[r2SCAN meta-GGA] TaNbN2 (space group P-6m2), 1 + 1 superlattice: density of states within about 0.4 eV of the Fermi level = 0.070 states/eV per atom
[DFT (PBEsol)] W7Ta (space group Im-3m): density of states within about 0.4 eV of the Fermi level = 0.418 states/eV per atom, shear modulus (Hill average) = 154.2 GPa, Young's modulus (Hill average) = 397.5 GPa, elastic constant C11 = 540.2 GPa, elastic constant C12 = 201.1 GPa, elastic constant C44 = 144.7 GPa
[r2SCAN meta-GGA] Si3C2Ge (space group I-4m2): density of states within about 0.4 eV of the Fermi level = 0.149 states/eV per atom
[DFT (PBE)] rock salt HfC (space group Fm-3m): density of states within about 0.4 eV of the Fermi level = 0.145 states/eV per atom